Computed values

HSE06 run on SrCuZnGa₂ (space group No. 119) finished: volume of the unit cell (Z = 2) = 201.4 Å³
PET-OMat-S (machine-learned potential) run on ScRuIn (space group No. 107) finished: volume of the unit cell (Z = 2) = 111.0 Å³
r2SCAN run on AcGaO₃ (space group No. 221) finished: cell volume V = 61.35 Å³, number of atoms in the cell = 5
r2SCAN run on AgZn₂GaO₄ (space group No. 40) finished: unit cell volume (Z = 4) = 407.1 Å³
r2SCAN run on LuCu₅S₄ (space group No. 10) finished: unit cell volume (10 atoms) = 165.3 Å³
r²SCAN+U run on NiTe₂O₅ (space group No. 62) finished: unit cell volume = 920.3 Å³, number of formula units Z = 8
PBE+D3(BJ) run on AgAlTe₂ (space group No. 38) finished: conventional cell volume = 208.7 Å³, number of atoms in the cell = 8
PBE run on CoVC₂ (space group No. 62) finished: unit cell volume = 130.2 Å³, number of atoms in the cell = 16